{"compound": "ScTi₃N₃", "space_group": "Pm-3m", "method": "r²SCAN", "cell volume [Å³]": 79.52, "number of atoms in the cell": 7}
{"compound": "Ag5PO4", "space_group": "Pmn21", "method": "r2SCAN+rVV10", "cell volume [Å³]": 543.2, "number of atoms in the cell": 40}
{"compound": "LiVP2O7", "space_group": "C2", "method": "r2SCAN+U", "cell volume [Å³]": 233.0, "number of formula units Z": 2, "volume per atom [Å³]": 10.59}
{"compound": "Ga₂Al₂P₃Sb", "space_group": "C2", "method": "HSE06", "cell volume [Å³]": 357.8, "number of atoms in the cell": 16}
{"compound": "lutetium tribromide (LuBr₃)", "space_group": "P6₃/m", "method": "SevenNet-0+D3(BJ) (machine-learned potential)", "cell volume [Å³]": 257.9, "number of atoms in the cell": 8, "volume per atom [Å³]": 32.23}
{"compound": "beta-tungsten silicide", "method": "optB88-vdW", "cell volume (Z = 3) [Å³]": 124.4}
{"compound": "Co₂Ag₃", "space_group": "R-3m", "method": "HISS", "remark": "doubtful: it relaxed to a cell whose proportions differ from the given one's by over 8%", "cell volume (hexagonal axes, 15 atoms) [Å³]": 242.4}
{"compound": "zinc-blende tungsten monocarbide", "method": "BEEF-vdW", "cell volume (8 atoms) [Å³]": 104.2, "volume per atom [Å³]": 13.03}
{"compound": "Sr₂IrVO₆", "space_group": "I4/m", "method": "r2SCAN+U", "cell volume (20 atoms) [Å³]": 234.2, "volume per atom [Å³]": 11.71}
{"compound": "BaY₂PtO₅", "space_group": "P4/mbm", "method": "r²SCAN", "cell volume [Å³]": 252.0, "number of formula units Z": 2}
{"compound": "wurtzite boron nitride", "method": "WC", "cell volume (4 atoms) [Å³]": 23.80}
{"compound": "LaAl4", "space_group": "Imma", "method": "r²SCAN", "cell volume [Å³]": 417.4, "number of atoms in the cell": 20}